DFT results

DFT-r2SCAN gives the (112) surface of La3Ni2As2N3 in I4/mmm (ending in As over LaN) a surface energy γ of 0.90 J/m2.
r²SCAN+rVV10 gives the (121) face of tetragonal Cu₂MgGeSe₄ in I-4, tetragonal a surface energy γ of 0.62 J/m2.